Simulation summary

We ran r2SCAN+rVV10 on MgBeI₄ (No. 88) and found that its density is 4.18 g/cm³, its energy above competing phases is 53 meV/atom and its cohesive energy is 2.80 eV/atom.